DFT results

Task: estimate the DFT-r2SCAN result for monoclinic niobium dioxide (space group P21/c, No. 14).
Answer: temperature coefficient of the conduction band edge at 300 K (fixed lattice) 0.06 meV/K, conduction band edge shift due to zero-point motion in a fixed cell -30 meV and fixed-lattice ΔE_CBM(300 K) -15 meV

Task: estimate the DFT-r2SCAN result for triclinic NaP2S6Y (space group P-1, No. 2).
Answer: temperature coefficient of the conduction band edge at 300 K (fixed lattice) -0.46 meV/K, conduction band edge shift due to zero-point motion in a fixed cell -121 meV and fixed-lattice ΔE_CBM(300 K) -208 meV

Q: What does DFT-r2SCAN give for monoclinic AlGaO3?
A: The temperature coefficient of the valence band edge at 300 K (fixed lattice) is 0.32 meV/K, the ZPR_v at fixed lattice constants is 378 meV and the phonon-induced shift of the valence band top at T = 300 K in a fixed cell is 420 meV.

Task: estimate the DFT-r2SCAN result for Ca2SnO4 (space group Pbam).
Answer: temperature coefficient of the valence band edge at 300 K (fixed lattice) 0.45 meV/K, ZPR_v at fixed lattice constants 303 meV and phonon-induced shift of the valence band top at T = 300 K in a fixed cell 374 meV

Task: estimate the DFT-r2SCAN result for Ag2In2Te3S (space group C2).
Answer: temperature coefficient of the valence band edge at 300 K (fixed lattice) -0.03 meV/K, ZPR_v at fixed lattice constants 13 meV and phonon-induced shift of the valence band top at T = 300 K in a fixed cell -1 meV

Q: What does DFT-r2SCAN give for monoclinic magnesium tetrafluoroborate (space group C2/m, No. 12)?
A: The temperature coefficient of the conduction band edge at 300 K (fixed lattice) is -0.52 meV/K, the conduction band edge shift due to zero-point motion in a fixed cell is -298 meV and the fixed-lattice ΔE_CBM(300 K) is -393 meV.

Task: estimate the DFT-r2SCAN result for trirutile-type magnesium tantalate.
Answer: temperature coefficient of the conduction band edge at 300 K (fixed lattice) 0.06 meV/K, conduction band edge shift due to zero-point motion in a fixed cell -224 meV and fixed-lattice ΔE_CBM(300 K) -200 meV

Q: What does DFT-r2SCAN give for zinc blende beryllium selenide?
A: The temperature coefficient of the conduction band edge at 300 K (fixed lattice) is -0.14 meV/K, the conduction band edge shift due to zero-point motion in a fixed cell is -78 meV and the fixed-lattice ΔE_CBM(300 K) is -99 meV.

Q: What does DFT-r2SCAN give for hexagonal perovskite Ba5O15Ta4?
A: The temperature coefficient of the valence band edge at 300 K (fixed lattice) is 0.34 meV/K, the ZPR_v at fixed lattice constants is 261 meV and the phonon-induced shift of the valence band top at T = 300 K in a fixed cell is 316 meV.